| crystal | symmetry | method | CIE 1976 lightness | a* | CIELAB yellow-blue coordinate b* | C* (CIELAB color) |
|---|---|---|---|---|---|---|
| Ga₄Ni₃ | Ia3̄d | DFT (r2SCAN) | 73 | 3 | 2 | 4 |
| ZrHfSi | Ima2 | DFT (r2SCAN) | 75 | 2 | 1 | 2 |
| Sc₂MgS₃ | Pnma | DFT (r2SCAN) | 62 | 17 | 61 | 63 |
| PtCo₄Zr | F4̄3m | DFT (r2SCAN) | 77 | 2 | -3 | 3 |
| Zr3Zn4Ga2 | C2/m | DFT (r2SCAN) | 75 | 1 | 7 | 7 |
| AuYCsTe₃ | Cmcm | r²SCAN+rVV10 | 52 | -2 | -13 | 13 |
| Nb₃ZrMg₂N₆ | C2/m | DFT (r2SCAN) | 73 | 5 | 10 | 11 |
| Au3Zn2Sn2 | C2/m | DFT (r2SCAN) | 87 | 3 | 0.00 | 3 |
| Rh₃Mg | I4/mmm | DFT (r2SCAN) | 85 | 2 | 0.00 | 2 |
| RhCaB | P4/nmm | r²SCAN+rVV10 | 74 | 0.00 | 23 | 23 |
| RhV₁₁ | Immm | DFT (r2SCAN) | 80 | 1 | 3 | 3 |
| PdNbB | Cmcm | DFT (r2SCAN) | 80 | -1 | 3 | 3 |